| Compound | Space group | Method | Remark | Result |
|---|---|---|---|---|
| Ti2NbVSi8 | C222 | PET-MAD-S 1.6 (machine-learned potential) | - | cell volume (24 atoms) 327.7 Å³ |
| SrAgGa3 | Fmm2 | SOGGA | - | volume of the unit cell (20 atoms) 411.8 Å³ |
| PaRu3C | Pm-3m | r2SCAN+rVV10 | - | cell volume V (Z = 1) 71.15 Å³ |
| PbCdSn2Te4 | P2/m | LDA | - | unit cell volume (Z = 1) 236.5 Å³ |
| PtS | P42/m | PBEsol | - | cell volume (Z = 8) 268.9 Å³ |
| K2CdSiTe4 | I-42m | HSE06 | - | cell volume (Z = 2) 544.3 Å³ |
| AgPd3O3 | Pmm2 | r2SCAN | - | unit cell volume (Z = 1) 93.03 Å³ |
| Zr2ReCo3 | P63/mmc | r2SCAN | - | cell volume (Z = 2) 177.4 Å³; volume per atom 14.78 Å³ |
| Ba2Ag3Au | Fmmm | r2SCAN | - | unit-cell volume 1408 Å³; number of formula units Z 8; volume per atom 29.34 Å³ |
| TiNbSiGe | Pmm2 | HSE06 | doubtful | unit cell volume (Z = 1) 62.62 Å³ |
| D03 WTa3 | Fm-3m | MS2 | - | cell volume V (Z = 4) 271.6 Å³ |
| Ba3ScTi2O9 | P-3m1 | r2SCAN | - | unit cell volume (15 atoms) 201.0 Å³ |
| W4CuAgAl6 | C2/m | r2SCAN | - | cell volume V (24 atoms) 356.9 Å³ |
| ZrSi2O6 | C222 | MACE-MPA-0+D3(BJ) (machine-learned potential) | - | unit cell volume 310.6 Å³; number of atoms in the cell 18 |
| Co3Au5 | P4mm | PBE | - | cell volume 123.6 Å³; number of formula units Z 1 |
| SrNb2O3(PO4)2 | R-3c | r2SCAN | - | volume of the conventional unit cell (hexagonal axes) 1256 Å³; number of atoms in the cell 96 |